compound  space group  method  result
Ga4PN3  No. 186  DFT-PBEsol  volume of the conventional unit cell 212.4 Å³; number of atoms in the cell 16; volume per atom 13.28 Å³
CaZrHf2O7  No. 5  DFT-PBEsol  volume of the unit cell (Z = 2) 335.1 Å³
Sc4P3N  No. 221  DFT-PBEsol  unit cell volume (8 atoms) 132.2 Å³; volume per atom 16.52 Å³
InBSb2  No. 160  DFT-PBEsol  volume of the unit cell (hexagonal axes) 306.8 Å³; number of atoms in the cell 12; volume per atom 25.57 Å³
ReRh  No. 123  PET-OMAD-S (machine-learned potential)  cell volume (2 atoms) 27.88 Å³
Ac4As3Br  No. 221  r²SCAN+rVV10  unit cell volume 258.6 Å³; number of formula units Z 1
TlMnInBr4  No. 11  r²SCAN+U+rVV10  cell volume 458.2 Å³; number of formula units Z 2
BaMg2As2  No. 12  optB88-vdW  unit cell volume (Z = 2) 277.9 Å³